Computed values

monoclinic C10H4F2I2N2 in #15; r2SCAN+rVV10; magnitude of the I quadrupole coupling constant 1975 MHz; max. NQR freq. (I) 590 MHz; EFG Vzz (F) 26.7 ×10²¹ V/m²; η of the EFG at F 0.22
tetragonal Cu2HgO4 (copper mercury oxide) in #88, CB electrons; HSE06 + spin-orbit coupling; absolute Seebeck coefficient S(T = 300 K) at doping level N = 1e+18 cm⁻³ -592 μV K⁻¹; absolute Seebeck coefficient S(T = 300 K) at doping level N = 1e+19 cm⁻³ -394 μV K⁻¹; absolute Seebeck coefficient S(T = 300 K) at doping level N = 1e+20 cm⁻³ -198 μV K⁻¹; absolute Seebeck coefficient S(T = 300 K) at doping level N = 1e+21 cm⁻³ -48 μV K⁻¹
cubic Mg-Zr-Ni-Cu compound MgZrNiCu in #216; r2SCAN meta-GGA; density of states at the Fermi level 0.77 per eV per atom
orthorhombic Ba-Ag-Al compound BaAg5Al7 in #44; r2SCAN meta-GGA; magnetization M 0.00 μB/atom
trigonal Rb2In4O7 (rubidium indium oxide) in #162; r2SCAN meta-GGA; hull distance 13 meV per atom; cohesion energy 4.15 eV atom⁻¹; theoretical density 6.05 g/cm3 [measured: density 6.04 g/cm³ (directly measured density)]
monoclinic BaAg2GeSe2S2 in #5; r2SCAN+rVV10 and r2SCAN (remark: signs depend on the cell's orientation); piezoelectric stress coefficient e34 0.02 C/m²; piezoelectric stress coefficient e36 -0.04 C/m²
FeAs contact to AlN(000-1); r2SCAN with HSE06 band edges (remark: this method failed its lab check); Schottky barrier Φn 2.42 eV; Schottky barrier Φp 3.19 eV
tetragonal Ca2Rh4Ge3Sb in #115; r2SCAN meta-GGA; bare conduction-electron plasma energy Ep 3.65 eV; smallest principal value of unscreened ħω_p 2.61 eV; first (lowest) plasmon energy 14.90 eV; Q_LSP (−ε′/ε″) at 633 nm 0.68; fraction of incident sunlight absorbed by an opaque specimen 40 %; luminous transmittance of a 10 nm thick film 38 %
monoclinic Y4TaN5 (yttrium tantalum nitride) in #12; r2SCAN, for the best-conducting or the mean polarisation; lowest plasmon energy (best-conducting or mean polarization) 2.07 eV
Rh4BiSb12 in Im-3; r2SCAN meta-GGA; bare conduction-electron plasma energy Ep 3.21 eV; first (lowest) plasmon energy 16.17 eV; fraction of incident sunlight absorbed by an opaque specimen 46 %; luminous transmittance of a 10 nm thick film 15 %; average interband ε₂ between 800 and 2500 nm 21
triclinic C17H9ClO3 in #2; r2SCAN+rVV10; closest C–H contact distance 1.08 Å; closest C–O contact distance 1.21 Å; closest C–C contact distance 1.35 Å; closest C–Cl contact distance 1.72 Å
Fm-3m TbAs(100) deposited on Ima2 Ba2In2O5(100); r2SCAN+rVV10; smallest cross-interface atomic separation 2.06 Å